With DFT (r2SCAN), we obtain for orthorhombic BaAuIn2Ga in Imm2 a N(EF) with SOC of 0.41 per eV per atom.